According to vdW-DF2, orthorhombic Zr$_{3}$GeO(110) (Cmcm) (6.7 Å thick layer) has a density of states N(E) averaged over approximately E$_{F}$ ± 0.2 eV of 0.945 states/eV per atom.
According to HSE06, half-Heusler LiInSn (F-43m) has a calculated bandgap of 0.00 eV.